Simulation summary

vdW-DF-cx predicts that Cs2Au4CdS4 in Ibam has a conventional cell volume of 1176 Å³ and a number of formula units Z of 4.

PET-OMat-S (machine-learned potential) gives Zn4SeTeS2 in Cm a unit-cell volume (16 atoms) of 372.6 Å³ and a volume per atom of 23.29 Å³.

DFT (PBE) gives Nb2CSi in R-3m a unit cell volume (hexagonal axes, Z = 3) of 171.1 Å³.

PBE+D3(BJ) gives trigonal Te in P3121 a volume of the conventional unit cell of 95.29 Å³ and a number of atoms in the cell of 3.

r2SCAN meta-GGA predicts that Fe4AlB6 in Cmmm has a volume of the unit cell (Z = 2) of 185.0 Å³.

r2SCAN meta-GGA gives Zr6WTe2 in P-62m a volume of the unit cell of 198.9 Å³, a number of formula units Z of 1 and a volume per atom of 22.10 Å³.

DFT (PBEsol) gives NaO3At in R3c a unit cell volume (hexagonal axes, Z = 6) of 440.3 Å³ and a volume per atom of 14.68 Å³.

PET-OMAD-S (machine-learned potential) gives BaMgAl in P4/nmm a cell volume (Z = 2) of 187.2 Å³.